Calculations on K2As2P in C2/m (element: As) with GGA-PBE yield a main component V_zz of the arsenic EFG tensor of -29.74 10²¹ V/m², an EFG asymmetry parameter η at As of 0.48, a C_Q(⁷⁵As) of 223.63 MHz and a zero-field NQR frequency ν_NQR of ⁷⁵As of 116.12 MHz.